Calculated properties

According to r²SCAN+U+rVV10, KBaMnCl5 (space group C2/c) has a mean electron mass of 0.48 electron masses.
According to PBEsol, MgB2O4 (space group C2/c) has a mean electron mass of 0.56 electron masses.
According to r²SCAN+rVV10, α-BiI (space group C2/m) has a mean electron mass of 0.23 electron masses.
At the LDA level, MgCd4SeTe4 (space group Imm2) shows a mean electron mass of 0.07 electron masses.
At the r²SCAN+D3(BJ) level, 1T-HfS2 shows a mean electron mass of 0.61 electron masses.
At the PBEsol level, CaZrO3 (space group R-3c) shows a mean electron mass of 0.69 electron masses.
At the mTASK level, Be2Zn2Se3Te (space group R3m) shows a mean electron mass of 0.24 electron masses.
According to PBEsol, anosovite-type Ta3N5 (biaxially strained by -0.5% in the (100) plane) has a mean electron mass of 0.38 electron masses.
At the r²SCAN+rVV10 level, C14H16MgN2O12 (space group P-1) shows a mean electron mass of 30.00 electron masses.
According to r²SCAN, CdZn3O4 (space group Pmm2) has a mean electron mass of 0.13 electron masses.
At the r²SCAN+U level, lukechangite-(Ce) (Na3Ce2(CO3)4F) shows a mean electron mass of 50.00 electron masses.
At the r²SCAN level, BaFeN2 (space group Cmce) shows a mean electron mass of 2.60 electron masses.
At the r²SCAN level, K4(O2)6Cl (space group Im-3) shows a mean electron mass of 3.70 electron masses.
At the r²SCAN+rVV10 level, RbBe2ScCl8 (space group R-3) shows a mean electron mass of 8.30 electron masses.
According to r²SCAN, SrCu(SeO4)2 (space group P-1) has a mean electron mass of 44.00 electron masses.
According to r²SCAN+rVV10, Tl2Sn2S3 (space group C2/c) has a mean electron mass of 0.32 electron masses.
At the r²SCAN+D3(BJ) level, an isolated sheet of Ga2TeS (space group C2/m) (2L) shows a mean electron mass of 0.24 electron masses.
At the r²SCAN level, Pb(PF6)Br (space group P1) shows a mean electron mass of 1.20 electron masses.
At the r²SCAN+rVV10 level, C17H14CuN5S (space group P-1) shows a mean electron mass of 3.90 electron masses.
At the TASK level, Ba2Sr2AsSbCl2 (space group P2/m) shows a mean electron mass of 0.48 electron masses.
At the LDA level, Rb2ZnSnTe4 (space group I-42m) (uniaxial [001] strain of -1.5%, laterally clamped) shows a mean electron mass of 0.31 electron masses.
According to HSE06, Cd2Al3GaSe8 (space group C2) has a mean electron mass of 0.20 electron masses.
According to r²SCAN+U, NiTi3V2(PO4)6 (space group R3) has a mean electron mass of 13.00 electron masses.
At the HLE16 level, HfZrPdS6 (space group P1) (biaxially strained by -2% in the (010) plane) (remark: doubtful) shows a mean electron mass of 0.88 electron masses.